First-principles data

| compound | space group | system | theory | result |
|---|---|---|---|---|
| CoPd$_{3}$Si$_{8}$ | Pm$\bar{3}$m | - | DFT-r2SCAN | average volume per atom 14.9 A^3/atom |
| Y2Sc5Zr | Pbam | - | DFT-r2SCAN | plasma frequency 1.87 eV; root-mean-square Fermi velocity 1.74 ×10⁵ m/s; λ × ρ$_{0}$ 26.5 ×10⁻¹⁶ Ω m²; ω$_{p}$,min 1.54 eV; largest principal value of ω$_{p}$ 2.25 eV; product of bulk resistivity and mean free path (ρ$_{0λ}$) along the optimal axis 18.5 ×10⁻¹⁶ Ω m² |
| InTiWN2 | C2/m | - | DFT-r2SCAN | density 9.37 g/cm³; cohesive energy E$_{c}$ 5.85 eV per atom; total DOS at the Fermi energy 0.31 per eV per atom |
| Sc4Cu3Ga | R-3m | - | DFT-r2SCAN | K$_{0}$ 94 GPa |
| ZrCuSn | P63mc | +1% biaxial strain in the (0001) plane | PET-OMAD-S (machine-learned potential) | softest optical mode frequency at q = 0 (negative if unstable) 98.61 1/cm |
| Cd$_{5}$Zn$_{2}$S$_{6}$Se | R3m | - | DFT-r2SCAN | calculated band-gap energy 1.58 eV |
| CrNi2Pd | P4/mmm | - | r2SCAN + SOC | m$_{L}$(Ni) with spins along the c direction 0.028 Bohr magnetons; m$_{L}$(Pd) with spins along the c direction 0.006 Bohr magnetons; orbital moment per Ni atom (M ∥ a) 0.027 Bohr magnetons |
| Ag$_{2}$MnGeS$_{4}$ | I$\bar{4}$ | - | DFT-PBEsol | calculated band-gap energy 0.85 eV |
| NiIr3 | P-6m2 | - | DFT-r2SCAN | V$_{zz}$(Ni) 0.73 ×10²¹ V/m²; EFG asymmetry (Ni) 0.00; magnitude of the Ni quadrupole coupling constant 2.86 MHz; Ni NQR frequency ν$_{NQR}$ (highest line) 1.43 MHz |
| N2O4 | P21/c | - | r2SCAN+rVV10 | elastic modulus c$_{11}$ 29.3 GPa; elastic modulus c$_{12}$ 3.7 GPa; elastic modulus c$_{13}$ 6.9 GPa; elastic modulus c$_{22}$ 20.4 GPa; elastic modulus c$_{23}$ 13.1 GPa; elastic modulus c$_{33}$ 22.9 GPa |
| Pm$_{2}$TbYN$_{4}$ | P2/m | - | DFT-r2SCAN | hole effective mass along the b axis 0.49 m_e; hole effective mass at 17° from the normal to the bc plane 0.50 m_e; m* of holes at 17° from the c-axis 0.52 m_e |
| Ag2CuCl6 | P21/c | - | r2SCAN+U+rVV10 | V$_{zz}$(Ag) -2.40 ×10²¹ V/m²; EFG asymmetry (Ag) 0.72; V$_{zz}$(Cu) -12.9 ×10²¹ V/m²; EFG asymmetry (Cu) 0.03; magnitude of the Cu quadrupole coupling constant 68.5 MHz; Cu NQR frequency ν$_{NQR}$ (highest line) 34.2 MHz |